formula, space group, functional, result
ScZr16Si7, "I422, #97", r2SCAN meta-GGA, unit cell volume (Z = 2) 954.7 Å³; volume per atom 19.89 Å³
ScHfIrRh, "F-43m, #216", rSCAN, conventional cell volume 272.0 Å³; number of formula units Z 4
CdHg3Te4, "Pmn2_1, #31", r2SCAN meta-GGA, conventional cell volume 568.9 Å³; number of formula units Z 2
SnGeSi4N8, "Pm, #6", DFT (PBE), unit cell volume 166.9 Å³; number of formula units Z 1
EuGe2-type CaSi2, P-3m1, PET-OMAD-S (machine-learned potential), unit cell volume (3 atoms) 62.03 Å³; volume per atom 20.68 Å³
CsH4IF4, "R3, #146", DFT (PBE), "cell volume (hexagonal axes, 30 atoms) 711.9 Å³"
SnGe8Si3, "Pmm2, #25", HSEsol, volume of the conventional unit cell (12 atoms) 269.9 Å³
CaTiPt, "P4/nmm, #129", r2SCAN meta-GGA, volume of the unit cell 136.0 Å³; number of atoms in the cell 6
Ba3P, "P6_3/mcm, #193", r2SCAN+SOC, cell volume V (8 atoms) 472.2 Å³
HfSeTe, P-3m1, r2SCAN+D3(BJ), volume of the unit cell (6 atoms) 167.6 Å³
In3GaAlAs5, "R3m, #160", DFT-LDA, unit cell volume (hexagonal axes) 761.0 Å³; number of formula units Z 3
Z-phase TaCrN, "P4/nmm, #129", r2SCAN+SOC, conventional cell volume (Z = 2) 66.11 Å³